Computed values

[r2SCAN, static, by perturbation theory] orthorhombic Au₂(SeO₃)₂(SeO₄) (Cmc2₁, orthorhombic): maximum static SHG coefficient for parallel polarizations = 3.44 pm/V, static Kurtz–Perry effective NLO coefficient dKP = 2.72 pm/V